Simulation summary

Q: What does PBEsol give for TiGe (Cmcm)?
A: The unit cell volume is 125.0 Å³ and the number of atoms in the cell is 8.

Task: estimate the r²SCAN+rVV10 result for Co2FeGa (P4/mmm).
Answer: unit cell volume 45.45 Å³ and number of formula units Z 1

Task: estimate the r²SCAN result for Sc12Co6Pt (Im-3).
Answer: unit cell volume (38 atoms) 701.5 Å³

Task: estimate the r²SCAN result for Hf₂CN (P4/mmm).
Answer: unit cell volume 48.12 Å³, number of atoms in the cell 4 and volume per atom 12.03 Å³

Task: estimate the MACE-MPA-0 (machine-learned potential) result for In3As2Sb (I-4m2).
Answer: unit cell volume (Z = 2) 382.1 Å³ and volume per atom 31.84 Å³

Q: What does r²SCAN give for C15 Ni₂Pu?
A: The unit cell volume (Z = 8) is 356.6 Å³.

Q: What does rVV10 give for Heusler MnFe₂Si?
A: The unit cell volume (16 atoms) is 176.5 Å³.

Task: estimate the HSE06 result for Ga₁₆In₇BiN₂₄ (Pm).
Answer: unit cell volume (Z = 1) 611.0 Å³ and volume per atom 12.73 Å³